[r²SCAN] MnZnSe2 [R-3m] (remark: not the ground state): calculated bandgap energy = 0.00 eV
[r²SCAN] KNaSmTaO5 [P4/nmm]: NN Ta–O separation = 1.84 Å, NN Na–O separation = 2.27 Å, NN Sm–O separation = 2.45 Å, NN K–O separation = 2.86 Å
[HSE06] NiPd2O2(SeO4) [C2/c]: largest sphere-integrated Ni moment magnitude = 1.67 Bohr magnetons
[a dielectric-dependent hybrid + SOC] KTaO3/PbTiO3 on SrTiO3(001): hole barrier from KTaO3 into PbTiO3 = -1.311 eV, calculated band gap of KTaO3 = 3.854 eV, calculated band gap of PbTiO3 = 2.410 eV
[r²SCAN] ScNiCuSi2 [I-4m2] (remark: metallic, and in good metals electrons carry most of the heat): K/G = 2.05, longitudinal wave velocity = 6.74 km s⁻¹, shear-wave speed c_s = 3.66 km s⁻¹, average elastic wave velocity v_m = 4.09 km s⁻¹, Debye temperature θ_D = 504 K, minimum phonon thermal conductivity = 1.3 W/m-K
[r²SCAN] ZrOsGe [P-62m], (11-21)-oriented surface, outermost layer 2 Ge, subsurface 2 Zr and, on the other side, outermost layer OsGe, subsurface Zr: γ_avg = 1.83 J/m^2, average of the principal surface stresses (mean of both faces, tension positive) = 1.6 N/m
[r²SCAN] ordered Hf0.25Ti0.75N [Cmmm]: G = 189 GPa, E = 464 GPa, Poisson's ratio (μ) = 0.23, calculated density = 7.80 g/cm^3, B = 285 GPa, universal anisotropic index = 0.15
[HSE12] GaAl2NAs2 [Cm]: calculated bandgap energy = 0.00 eV